1. Mg0.125Cd0.1875Zn0.6875O/Mg0.25Cd0.0625Zn0.6875O interface on Cd0.1875Zn0.8125O(0001): HSE06 + SOC band offset CBM(second layer) − CBM(first layer) 0.431 eV, computed bandgap of the first layer 2.283 eV, computed bandgap of the second layer 2.888 eV
2. Cd2Zn2STe3 (P3m1): AM05 elastic stiffness constant C33 96.50 GPa, elastic stiffness constant C44 13.19 GPa, Voigt-Reuss-Hill Poisson ratio ν_VRH 0.362, longitudinal wave velocity of the polycrystalline aggregate 3.587 km/s, v_t (polycrystal) 1.669 km/s, Θ_D (elastic) 182.9 K
3. DyCoH6 (R-3m, no. 166): r²SCAN shifted to the HSE06 gap refractive index at 589 nm (E ⊥ c) 2.59, index of refraction along c at a wavelength of 589 nm 2.69
4. C12H12AgNO3S (P21, no. 4): HSE06 computed smallest direct gap 3.90 eV, computed electronic band gap E_g with SOC included 3.85 eV
5. Na4Al3Ge3O12I sodalite: r2SCAN ρ 3.05 g/cm3, E_hull (compound itself excluded from the hull) -17 meV per atom, atomization energy per atom 5.07 eV/atom
6. PtNi3 (R-3m): r2SCAN lowest zone-center optical phonon frequency (negative if imaginary) 83.11 cm^-1
7. MgGeP2(001) grown on V2Se9(110): r²SCAN+rVV10 work of separation per unit area 1.20 J m-2, smallest cross-interface atomic separation 2.27 Å, interfacial dipole -0.458 eV
8. Y4NiGa12 (Im-3m): r2SCAN shear elastic modulus 58.0 GPa, elastic modulus (E) 142 GPa, Poisson's ratio (μ) 0.22, ρ 6.70 g/cm3, bulk modulus −V(∂P/∂V) 84.7 GPa, universal elastic anisotropy index 0.01
9. a-Si0.64Al0.28Zr0.08O1.029N0.554: r²SCAN with HSE06's shift (remark: a learned potential made the glass) computed Tauc band gap 3.95 eV, index of refraction (n) for 633 nm light 1.804
10. Sn15Os3O14 (Cm, no. 8): r2SCAN E above hull 0.0 meV per atom, atomization energy per atom 4.79 eV/atom, ρ 7.80 g/cm3, ΔH_f (incl. SOC) -1.242 eV/atom
11. CuAsO4 (C2/m, no. 12), As-on-Cu antisite: r²SCAN+rVV10 with HSE06 band edges (remark: further charges may be stable) no-phonon line energy for hole trapping by the defect in charge state +1 1.28 eV, Franck–Condon shift for hole capture at charge +1 0.66 eV, average phonon energy for hole capture in charge state +1 42 meV, lower-bound estimate of the Huang–Rhys parameter S for hole trapping in charge state +1 15.8, classical hole capture barrier (q = +1) 0.15 eV, PL peak position for radiative hole capture by the +1 charge state 0.62 eV
12. CaAuGe (Pnma): r2SCAN mean net atomic charge of Ca from Bader analysis 1.42 e, mean net atomic charge of Au from Bader analysis -1.05 e, mean net atomic charge of Ge from Bader analysis -0.36 e
13. MgGe4Se5 (R-3m): r²SCAN+rVV10 E_f -0.4 eV/atom
14. SrMg2Ir4Si4 (I-42m, no. 121): r2SCAN shear elastic modulus 64.0 GPa, elastic modulus (E) 168 GPa, Poisson's ratio (μ) 0.31, ρ 8.59 g/cm3, bulk modulus −V(∂P/∂V) 148 GPa, universal elastic anisotropy index 0.13
15. BaPdAgIn (R3m): r2SCAN n(In 5s) per atom summed over filled states 1.4, centre of gravity of the occupied In 5s states with respect to the Fermi energy -5.83 eV, n(In 5p) per atom summed over filled states 2.6, centre of gravity of the occupied In 5p states with respect to the Fermi energy -2.28 eV
16. Co2(CO3)(OH)2 (P21/c): r²SCAN+U maximum magnetic moment on an individual atom 2.62 Bohr magnetons, saturation magnetization 0.00 T, energy of the lowest non-ferromagnetic order relative to the ferromagnetic state -15 meV per magnetic atom